Computed values

We ran HLE17 on Al$_4$As$_2$GaInP$_4$ in Cm (+4.5% axial strain in the [001] direction) and found that its m$_e$* is 0.15 m_0.
When AgNp$_3$Rb$_2$S$_8$ in P1 is calculated with r²SCAN+rVV10, the m$_e$* is 4.40 m_0.
When Sr4Bi2S in I4/mmm is calculated with r2SCAN, the m$_e$* is 0.10 m_0.
When Cl$_8$RaSr$_3$ in I4/mmm is calculated with r²SCAN+rVV10, the m$_e$* is 0.48 m_0.
We ran r²SCAN+rVV10 on Fr3RbNa2Bi2 in P3m1 and found that its m$_e$* is 0.10 m_0.
When Cd$_4$Se$_3$Te in Cm (+2.4% biaxial strain parallel to (100), zero out-of-plane strain) is calculated with r2SCAN, the m$_e$* is 0.09 m_0.
When Ca$_5$P$_8$ in C2/m (biaxially strained by +2% in the (001) plane) is calculated with LDA, the m$_e$* is 0.50 m_0.
When MgTe in Pm-3n is calculated with r²SCAN+rVV10, the m$_e$* is 0.28 m_0.
When P$_2$Ra$_2$Zn in Ibam is calculated with r²SCAN+rVV10, the m$_e$* is 0.48 m_0.
We ran r²SCAN+rVV10 on Cs2LaYSe4 in P2/m and found that its m$_e$* is 0.55 m_0.
When K3RbAu2Sb2 in Pm is calculated with r2SCAN, the m$_e$* is 0.37 m_0.
When C$_{14}$H$_{14}$CdN$_2$O$_5$S$_2$ in C2/c is calculated with r²SCAN+rVV10, the m$_e$* is 3.00 m_0.
We ran r²SCAN+rVV10 on C11H10O2 in P21 and found that its m$_e$* is 2.60 m_0.
We ran LDA on SbInSe3 in P21/m (remark: doubtful: the gap is so narrow that the bands may be inverted) and found that its m$_e$* is 0.15 m_0.
When Al3GaPAsSb2 in Amm2 is calculated with r²SCAN+D4, the m$_e$* is 0.14 m_0.
When Cl$_6$Cs$_2$LiSb in Fm$\bar{3}$m is calculated with r²SCAN+rVV10, the m$_e$* is 0.74 m_0.
We ran EV93 on Al$_2$GaP$_3$ in Cc (+2% axial strain in the [100] direction) and found that its m$_e$* is 0.40 m_0.
When BaAgF5 in P-1 is calculated with r2SCAN, the m$_e$* is 16.00 m_0.
We ran r²SCAN+rVV10 on RbOsOCl4 in C2/m and found that its m$_e$* is 7.20 m_0.
We ran r²SCAN+U on Sr$_2$NiCmO$_6$ in Fm$\bar{3}$m and found that its m$_e$* is 0.80 m_0.
We ran r2SCAN on Cd3MgS2Se2 in P3m1 and found that its m$_e$* is 0.16 m_0.
When NaLi2BP2O8 in P-1 is calculated with r2SCAN, the m$_e$* is 0.58 m_0.
We ran r2SCAN on InGaS2 in Ima2 and found that its m$_e$* is 0.26 m_0.
When Mg$_2$O$_3$Zn in C2/m is calculated with r²SCAN, without spin-orbit coupling, over all directions, the m$_e$* is 0.33 m_0.